{"formula": "SrFe3O(PO4)3", "sg": "P21/m", "xc": "r2SCAN+U shifted to the HSE06 gap", "refractive index at 589 nm (at 19° from c)": 1.84, "refractive index at 589 nm (at 29° from a)": 1.87, "refractive index at 589 nm (along b)": 1.88}
{"formula": "SrNiPdO4", "sg": "Imma", "xc": "r2SCAN+U shifted to the HSE06 gap", "refractive index at 589 nm (along a)": 2.36, "refractive index at 589 nm (along b)": 2.60, "refractive index at 589 nm (along c)": 2.65}
{"formula": "RbZnInBr4", "sg": "P21/m", "xc": "r2SCAN+rVV10 shifted to the HSE06 gap", "refractive index at 589 nm (along b)": 1.98, "refractive index at 589 nm (at 32° from a)": 1.99, "refractive index at 589 nm (at 13° from c)": 2.05}
{"formula": "NaTl2PSe4", "sg": "I-42m", "xc": "r2SCAN+rVV10 shifted to the HSE06 gap", "refractive index at 589 nm (across c)": 3.24, "refractive index at 589 nm (along c)": 2.98}
{"formula": "TiGeO4", "sg": "P-421m", "case": "periodic 2/2 multilayer", "xc": "DFT-r2SCAN", "remark": "doubtful: two programs disagree under PBEsol", "refractive index at 589 nm": 2.506, "extinction coefficient at 193 nm": 0.829}
{"formula": "Ba2CuMoO6", "sg": "C2/m", "xc": "r2SCAN shifted to the HSE06 gap", "refractive index at 589 nm (nearly perpendicular to the bc plane)": 2.22, "refractive index at 589 nm (along b)": 2.29, "refractive index at 589 nm (at 3° from c)": 2.37}
{"formula": "C16H12Cl2N2S3", "sg": "C2/c", "xc": "r2SCAN+rVV10 shifted to the HSE06 gap", "refractive index at 589 nm (at 12° from a)": 1.90, "refractive index at 589 nm (along b)": 1.93, "refractive index at 589 nm (at 14° from c)": 1.96}
{"formula": "CsSmMnBr6", "sg": "P312", "xc": "r2SCAN+U+rVV10 shifted to the HSE06 gap", "refractive index at 589 nm (across c)": 1.79, "refractive index at 589 nm (along c)": 1.77}
{"formula": "CsGdBeTe3", "sg": "Cmcm", "xc": "r2SCAN+rVV10 shifted to the HSE06 gap", "refractive index at 589 nm (along a)": 3.14, "refractive index at 589 nm (along b)": 2.58, "refractive index at 589 nm (along c)": 2.83}
{"formula": "C19H16ClNO3", "sg": "P21", "xc": "r2SCAN+rVV10 shifted to the HSE06 gap", "refractive index at 589 nm (at 37° from c)": 1.78, "refractive index at 589 nm (at 13° from a)": 1.92, "refractive index at 589 nm (along b)": 1.99}
{"formula": "LuCrOS2", "sg": "C2/m", "xc": "r2SCAN shifted to the HSE06 gap", "refractive index at 589 nm (at 41° from a)": 2.94, "refractive index at 589 nm (at 42° from c)": 3.16, "refractive index at 589 nm (along b)": 3.43}
{"formula": "NaBaPO4", "sg": "P3m1", "xc": "r2SCAN shifted to the HSE06 gap", "refractive index at 589 nm (across c)": 1.67, "refractive index at 589 nm (along c)": 1.69}
{"formula": "Rb2PdWS4", "sg": "Fddd", "xc": "r2SCAN+rVV10 shifted to the HSE06 gap", "refractive index at 589 nm (along a)": 3.24, "refractive index at 589 nm (along b)": 3.00, "refractive index at 589 nm (along c)": 2.88}
{"formula": "Na4CuMo3O12", "sg": "P-1", "xc": "r2SCAN shifted to the HSE06 gap", "refractive index at 589 nm (at 44° from b)": 1.83, "refractive index at 589 nm (at 44° from a)": 1.86, "refractive index at 589 nm (at 53° from b)": 1.87}
{"formula": "GdInO3", "sg": "Pnma", "xc": "r2SCAN shifted to the HSE06 gap", "refractive index at 589 nm (along a)": 2.09, "refractive index at 589 nm (along b)": 2.05, "refractive index at 589 nm (along c)": 2.09}
{"formula": "Sr2AgUS5", "sg": "Cmc21", "xc": "r2SCAN+rVV10 shifted to the HSE06 gap", "refractive index at 589 nm (along a)": 2.84, "refractive index at 589 nm (along b)": 3.02, "refractive index at 589 nm (along c)": 2.62}
{"formula": "LaAlO3", "sg": "C2/c", "xc": "r2SCAN shifted to the HSE06 gap", "refractive index at 589 nm (at 11° from a)": 1.79, "refractive index at 589 nm (along b)": 1.85, "refractive index at 589 nm (at 26° from c)": 1.88, "observed": "LaAlO3 (phase not stated): refractive index 4.98 (at 299792 nm, at 1 THz)"}
{"formula": "C16H14Cl2N2", "sg": "P-1", "xc": "r2SCAN+rVV10 shifted to the HSE06 gap", "refractive index at 589 nm (nearly perpendicular to the ab plane)": 1.80, "refractive index at 589 nm (at 42° from b)": 1.82, "refractive index at 589 nm (at 27° from a)": 1.89}
{"formula": "Cu2MnO5", "sg": "P-1", "xc": "r2SCAN+U shifted to the HSE06 gap", "refractive index at 589 nm (at 36° from a)": 1.84, "refractive index at 589 nm (at 39° from c)": 2.75, "refractive index at 589 nm (at 40° from b)": 3.39}
{"formula": "CaLaMgTaO6", "sg": "Pc", "xc": "r2SCAN shifted to the HSE06 gap", "refractive index at 589 nm (at 18° from c)": 2.02, "refractive index at 589 nm (along b)": 2.03, "refractive index at 589 nm (at 17° from a)": 2.04}
{"formula": "TeSeO", "sg": "P21/m", "xc": "r2SCAN+rVV10 shifted to the HSE06 gap", "refractive index at 589 nm (at 39° from a)": 2.69, "refractive index at 589 nm (at 45° from c)": 4.01, "refractive index at 589 nm (along b)": 4.24}
{"formula": "Hg(HF)2(AsF6)2", "sg": "P-1", "xc": "r2SCAN+rVV10 shifted to the HSE06 gap", "refractive index at 589 nm (at 18° from c)": 1.45, "refractive index at 589 nm (at 41° from a)": 1.46, "refractive index at 589 nm (at 40° from b)": 1.48}
{"formula": "CaMg2Ti2O7", "sg": "Imm2", "xc": "r2SCAN shifted to the HSE06 gap", "refractive index at 589 nm (along a)": 2.11, "refractive index at 589 nm (along b)": 2.04, "refractive index at 589 nm (along c)": 2.08}
{"formula": "BaMgSe2", "sg": "Cmcm", "xc": "r2SCAN+rVV10 shifted to the HSE06 gap", "refractive index at 589 nm (along a)": 2.33, "refractive index at 589 nm (along b)": 2.32, "refractive index at 589 nm (along c)": 2.29}
{"formula": "KNaAg2I4", "sg": "I222", "xc": "r2SCAN+rVV10 shifted to the HSE06 gap", "refractive index at 589 nm (along a)": 2.18, "refractive index at 589 nm (along b)": 2.14, "refractive index at 589 nm (along c)": 1.99}
{"formula": "Ni4Ta2O9", "sg": "P-3c1", "xc": "r2SCAN+U shifted to the HSE06 gap", "refractive index at 589 nm (across c)": 2.19, "refractive index at 589 nm (along c)": 2.13}
{"formula": "C4H10Bi", "sg": "P21/c", "xc": "r2SCAN shifted to the HSE06 gap + spin-orbit coupling", "refractive index at 589 nm (at 52° from a)": 1.98, "refractive index at 589 nm (along b)": 2.12, "refractive index at 589 nm (at 29° from c)": 2.24}
{"formula": "Ag3SBr", "sg": "Cmcm", "xc": "r2SCAN shifted to the HSE06 gap", "refractive index at 589 nm (along a)": 2.60, "refractive index at 589 nm (along b)": 2.60, "refractive index at 589 nm (along c)": 2.66}
{"formula": "Pa2O5H2", "sg": "Cmmm", "xc": "r2SCAN shifted to the HSE06 gap", "refractive index at 589 nm (along a)": 1.91, "refractive index at 589 nm (along b)": 2.05, "refractive index at 589 nm (along c)": 2.09}
{"formula": "Ca2TiSn2O8", "sg": "C2/m", "xc": "r2SCAN shifted to the HSE06 gap", "refractive index at 589 nm (at 32° from a)": 1.90, "refractive index at 589 nm (along b)": 1.98, "refractive index at 589 nm (at 13° from c)": 2.01}
{"formula": "C16H16ClNO2S2", "sg": "Pc", "xc": "r2SCAN+rVV10 shifted to the HSE06 gap", "refractive index at 589 nm (at 42° from a)": 1.79, "refractive index at 589 nm (along b)": 1.92, "refractive index at 589 nm (at 41° from c)": 2.11}
{"formula": "BaB2Te2S6", "sg": "P-1", "xc": "r2SCAN+rVV10 shifted to the HSE06 gap", "refractive index at 589 nm (at 10° from a)": 1.72, "refractive index at 589 nm (nearly perpendicular to the ac plane)": 2.77, "refractive index at 589 nm (at 5° from c)": 3.85}